Calculated properties

Crystal & Space group & Method & Remark & Result \\
\hline
GaSbS$_{4}$ & P2/m, no. 10 & r²SCAN+rVV10 & - & cell volume V (Z = 1) 128.1 Å³ \\
Pb$_{5}$Te$_{4}$Se & R$\bar{3}$m, no. 166 & r²SCAN+rVV10 & - & cell volume V (hexagonal axes) 992.1 Å³; number of formula units Z 3; volume per atom 33.07 Å³ \\
TiTaC$_{2}$ & P4/mmm, no. 123 & PET-OMat-S (machine-learned potential) & - & cell volume V 42.99 Å³; number of atoms in the cell 4 \\
ordered TaWS$_{3.5}$Te$_{0.5}$ & P3m1, no. 156 & r²SCAN+D3(BJ) & - & cell volume V 232.1 Å³; number of atoms in the cell 12; volume per atom 19.34 Å³ \\
NiCo$_{2}$Ti$_{3}$Si$_{3}$ & P3m1, no. 156 & r²SCAN & - & cell volume V 128.8 Å³; number of atoms in the cell 9 \\
AuW$_{2}$Se$_{4}$ & Fd$\bar{3}$m, no. 227 & r²SCAN & doubtful: the cells may be in different spin or electronic states, so their differences needn't come from the stated change & cell volume V 1215 Å³; number of formula units Z 8 \\
CuNi$_{3}$Rh$_{3}$ & Cm, no. 8 & r²SCAN & - & cell volume V 172.1 Å³; number of formula units Z 2 \\
ordered TaW$_{0.5}$Mo$_{1.5}$ & Amm2, no. 38 & GGA-PBE & - & cell volume V 199.0 Å³; number of atoms in the cell 12; volume per atom 16.59 Å³ \\